- Ti2RhAl in No. 216: r2SCAN interband ε2 (0.5 eV) 27, interband ε2 (0.75 eV) 2.6, interband ε2 (1 eV) 4.7, interband ε2 (1.25 eV) 17, interband ε2 (1.5 eV) 27, interband ε2 (2 eV) 42